We ran DFT (r2SCAN) on Ba2LaFe3O9 in P-3m1 and found that its ΔE_hull is 22 meV per atom, its E_coh is 5.59 eV per atom and its theoretical density is 6.63 g/cm3.

When K4Fe3F12 in C2/m is calculated with r2SCAN+U, the ΔE_hull is 0.0 meV per atom and the theoretical density is 3.44 g/cm3.